Calculated properties

Q: What does PET-OMat-S (machine-learned potential) give for O4 Pb1 Sr3 (space group Amm2) (+4.5% biaxial (100) strain at constant perpendicular cell length)?
A: The strain energy E<sub>s</sub> is 33.05 meV atom⁻¹ and the average of the two in-plane principal stresses (tension taken as positive) is 5.528 GPa.

Task: estimate the DFT (LDA) result for RbBrF2 (space group P63/mmc) (+2% biaxial strain in the (0001) plane, other dimensions held).
Answer: strain energy E<sub>s</sub> 2.743 meV atom⁻¹ and average of the two in-plane principal stresses (tension taken as positive) 0.851 GPa

Task: estimate the DFT-PBEsol result for As1 Be1 K2 P1 Rb2 (space group R3m) (-3% [11-20] uniaxial strain, lateral dimensions fixed).
Answer: strain energy E<sub>s</sub> 3.024 meV atom⁻¹ and uniaxial stress (tension positive) -0.962 GPa

Task: estimate the TM result for Al2 As1 Sb1 (space group P3m1) ((0001)-plane biaxial strain: -0.5%).
Answer: strain energy E<sub>s</sub> 0.561 meV atom⁻¹ and average of the two in-plane principal stresses (tension taken as positive) -0.704 GPa

Task: estimate the MEAM (force field) result for C1 Si7 (space group P-4m2) (uniaxially strained by +1.5% along [110]).
Answer: strain energy E<sub>s</sub> 1.651 meV atom⁻¹ and uniaxial stress (tension positive) 2.013 GPa

Q: What does DFT-r2SCAN give for Al1 Cd1 Ga1 S1 Se3 (space group P1) (+2% biaxial (001) strain at constant perpendicular cell length)?
A: The strain energy E<sub>s</sub> is 5.007 meV atom⁻¹ and the average of the two in-plane principal stresses (tension taken as positive) is 1.525 GPa.

Task: estimate the PET-OMAD-S+D3(BJ) (machine-learned potential) result for Cd1 Mg2 S2 Te1 (space group Cmc2<sub>1</sub>) ((001)-plane biaxial strain: +1.5%).
Answer: strain energy E<sub>s</sub> 2.839 meV atom⁻¹ and average of the two in-plane principal stresses (tension taken as positive) 1.165 GPa

Q: What does DFT-PBEsol give for SnGe4Si7 (space group P3m1) (-1.5% biaxial strain in the (0001) plane)?
A: The strain energy E<sub>s</sub> is 5.787 meV atom⁻¹ and the average of the two in-plane principal stresses (tension taken as positive) is -2.607 GPa.

Q: What does rVV10 give for C14H4S12 (space group P21) (-2.4% uniaxial strain along [100]) (remark: doubtful: the cell isn't fully relaxed)?
A: The strain energy E<sub>s</sub> is 0.877 meV atom⁻¹ and the uniaxial stress (tension positive) is -0.806 GPa.

Q: What does r²SCAN+rVV10 give for Br8 Ca1 Sr3 (space group I4/mmm) (+3% [001] uniaxial strain, lateral dimensions fixed)?
A: The strain energy E<sub>s</sub> is 6.055 meV atom⁻¹ and the uniaxial stress (tension positive) is 1.942 GPa.

Task: estimate the DFT-r2SCAN result for Sr3Ca3SnS8 (space group R-3m) (-1.5% uniaxial strain along [11-20]).
Answer: strain energy E<sub>s</sub> 1.367 meV atom⁻¹ and uniaxial stress (tension positive) -1.116 GPa

Q: What does DFT (LDA) give for orthorhombic Bi<sub>2</sub>S<sub>3</sub> (-2.4% [001] uniaxial strain, lateral dimensions fixed)?
A: The strain energy E<sub>s</sub> is 3.535 meV atom⁻¹ and the uniaxial stress (tension positive) is -2.015 GPa.